Task: estimate the r²SCAN result for Ba2Ir3O8 in C2/m.
Answer: per cent change in a-axis length for a unit-cell volume change of 1 per cent 0.62, percent change in lattice parameter b per 1% change in volume 0.23 and % change in c per 1% change in cell volume 0.16

Q: What does r²SCAN give for MgFe3B4 in Cmcm?
A: The plasma frequency is 2.17 eV, the rms electron group velocity at EF is 2.44 ×10⁵ m/s, the bulk resistivity × electron mean free path is 28.1 ×10⁻¹⁶ Ω m², the smallest intraband plasma frequency is 1.64 eV, the plasma frequency along the direction where it is highest is 2.62 eV and the product of bulk resistivity and mean free path (ρ0λ) along the optimal axis is 19.8 ×10⁻¹⁶ Ω m².

Task: estimate the HSE06 + spin-orbit coupling result for Mg4SnGe in R-3m.
Answer: S_undoped(300 K) -51 uV/K, S_undoped(600 K) -71 uV/K and S_undoped(900 K) -83 uV/K

Task: estimate the r²SCAN result for YCo6Ga6 in Immm.
Answer: Fermi-level density of states 0.48 per eV per atom

Q: What does r2SCAN+rVV10 give for C8H16MnN8O6 in P21/c?
A: The electron band mass is 6.20 m_e.

Q: What does r²SCAN give for Al6NP4As in P3m1?
A: The volumetric mass density is 2.709 g/cc, the mean nearest-neighbour (NN) spacing is 2.259 Å, the unit-cell parameter a is 3.779 Å, the lattice parameter c is 18.57 Å and the mean distance between the Al site and its first-shell neighbors is 2.316 Å.

Q: What does HSE06 + spin-orbit coupling give for Sc4GeTe4 in C2/m?
A: The Seebeck coefficient along the most conductive principal axis at 300 K without doping is -23 uV/K, the Seebeck coefficient along the most conductive principal axis at 600 K without doping is -35 uV/K, the Seebeck coefficient along the most conductive principal axis at 900 K without doping is -38 uV/K, the thermoelectric power of the undoped crystal along its second-best conducting axis at 300 K is -26 uV/K, the thermoelectric power of the undoped crystal along its second-best conducting axis at 600 K is -39 uV/K and the thermoelectric power of the undoped crystal along its second-best conducting axis at 900 K is -45 uV/K.

Q: What does r²SCAN give for La3Zn4Ge2 in C2/m?
A: The avg. Bader charge (La) is 1.47 e, the avg. Bader charge (Zn) is -0.46 e and the avg. Bader charge (Ge) is -1.29 e.

Q: What does PBEsol+U+SOC give for FrAgCu2TeSe in Cm (1 + 1 superlattice)?
A: The electron band mass is 0.35 m_e.

Task: estimate the r²SCAN result for Ir3Sn7 in Im-3m.
Answer: E_form -0.2 eV/atom

Q: What does r²SCAN give for Ti2S3 in C2/m (spin-unpolarized)?
A: The bulk modulus K is 89 GPa.

Q: What does r²SCAN give for BaTaO3 in Pm-3m?
A: The E_form is -3.1 eV/atom.

Task: estimate the r²SCAN result for the neutral C vacancy in CaMg3(CO3)4 in R32 (Wyckoff 9e, x = 0.46, y = 0, z = 0.5, carbon-rich growth conditions).
Answer: E_f 7.2 eV

Q: What does r²SCAN give for Ba2GdCu5S6 in C2/m?
A: The Vzz at the Ba nucleus is -2.18 ×10²¹ V/m², the (Vxx − Vyy)/Vzz at the Ba site is 0.61, the Ba NQCC (absolute value) is 12.5 MHz, the highest Ba NQR frequency is 6.60 MHz, the Vzz at the Gd nucleus is -2.80 ×10²¹ V/m² and the (Vxx − Vyy)/Vzz at the Gd site is 0.46.

Q: What does r2SCAN with HSE06 band edges give for Al on Ge's site in stannite Cu2ZnGeS4 in I-42m?
A: The acceptor ionization energy (0/−) is 0.09 eV and the transition level ε(0/−) measured down from the CBM is 1.55 eV.

Q: What does r²SCAN give for InGa2AlO6 in C2/c?
A: The static relative permittivity is 10.

Q: What does rVV10 give for the neutral Mo vacancy (site 3 of 3) in WMo3S3Te5 in Pm (24-atom simulation cell)?
A: The theoretical widest gap in the density of states around EF is 0.209 eV and the theoretical gap between the highest occupied and lowest unoccupied levels is 0.209 eV.

Q: What does r²SCAN give for BeZn4Se3Te2 in Imm2?
A: The harmonic average of the effective mass of holes over crystal directions is 0.284 m_e.

Q: What does GGA-PBEsol give for YHfB4 in P6/mmm (superlattice with 1/1 periodicity) (remark: doubtful: two programs disagree under PBEsol)?
A: The c-axis resistivity due to electron-phonon scattering at 300 K is 9.905 uOhm cm.

Task: estimate the r²SCAN result for ZrPtCuSi2 in I-4m2.
Answer: Fermi-level density of states 0.24 per eV per atom

Q: What does r2SCAN+rVV10 give for Sr6PS4 in Cmcm?
A: The Vzz at the P nucleus is 3.94 ×10²¹ V/m² and the (Vxx − Vyy)/Vzz at the P site is 0.97.

Q: What does r²SCAN give for Ag2F3 in P4mm?
A: The net magnetization is 0.0 Bohr magnetons per atom.

Task: estimate the HSE result for MoCo3Al2 in P4/mmm.
Answer: DOS near EF (about ±0.4 eV) 0.214 states/eV per atom

Q: What does r2SCAN+U give for CrPaRuO6 in P-31c?
A: The effective DOS Nv (T = 300 K) is 8.5e+19 per cm³, the energy offset ΔE to the next same-spin valence band is 0.07 eV and the absolute VBM↑–VBM↓ separation is 0.57 eV.